## Th₂PaAuAs₂(011̄1) slab (P3̄m1)
r2SCAN+rVV10 results
surface energy: 1.34 J/m²

## Zr₂Ni₂Ag(100) slab (P4/mbm), 10.5-Å-thick slab
r2SCAN results
surface energy: 2.00 J/m²

## cubic Ti₂C(111) slab
r2SCAN results
surface energy: 2.46 J/m²

## Mg₃Ni₃Al₂(213̄1) slab (R3̄m), without spin polarization
r2SCAN results
surface energy: 1.56 J/m²

## FeCo₂Ge₂(100) slab (Pmma), top layer a half layer of CoGe₂, then FeCo
r2SCAN results
surface energy: 1.85 J/m²

## La2InTe (Fm-3m), (110) surface
r2SCAN results
surface energy: 0.49 J/m²

## SrCaAuSb(112) slab (P4/nmm)
r2SCAN results
surface energy: 0.60 J/m²

## antiperovskite Mn₃NiN(111) slab (Pm3̄m), top layer a half layer of N, then Mn₃Ni
r2SCAN results
surface energy: 1.83 J/m²

## LiIn₂S₄(311) slab (Fd3̄m)
r2SCAN+rVV10 results
surface energy: 0.28 J/m²

## Li4SnSe4 (Pnma), (100) surface
r2SCAN+rVV10 results
surface energy: 0.36 J/m²

## SrHfSb₂(112̄0) slab (R3̄m), 6.3-Å-thick slab
PET-OMat-S (machine-learned potential) results
surface energy: 0.72 J/m²

## Ba₃Au₄Sn₄(114) slab (Immm)
r2SCAN results
surface energy: 0.56 J/m²

## SrMgPt₂Sn(100) slab (I4̄m2), 8.7-Å-thick slab
PET-MAD-S 1.6 (machine-learned potential) results
surface energy: 1.02 J/m²

## Mg₂InSbN₄(230) slab (Pmn2₁)
r2SCAN results
surface energy: 1.43 J/m²

## MoMnFe(103) slab (P4₁22)
r2SCAN results
surface energy: 2.45 J/m²

## La2IrO5 (I4/m), (101) surface, ending in O over O and La
r2SCAN results
surface energy: 0.69 J/m²

## Pb2P2S6 (P21/c), (10-1) surface
r2SCAN results
surface energy: 0.17 J/m²

## CaYAgAl (F-43m), (110) surface, 5.1 Å film
r2SCAN results
surface energy: 0.83 J/m²

## Ti₇SnO₁₆(001) slab (P1)
r2SCAN results
surface energy: 1.12 J/m²

## CaLaMgTaO₆(112̄) slab (P2₁)
r2SCAN results
surface energy: 1.40 J/m²

## MnFe₃(0001) slab (P6₃/mmc), 3.9-Å-thick slab
r2SCAN results
surface energy: 1.94 J/m²

## Pb3MoO6 (Pnma), (100) surface
r2SCAN results
surface energy: 0.22 J/m²

## Nb8Fe (Fmmm), (111) surface, no spin
r2SCAN results
surface energy: 2.54 J/m²

## V₅Ru₂(100) slab (C2/m), 4.6-Å-thick slab
r2SCAN results
surface energy: 3.38 J/m²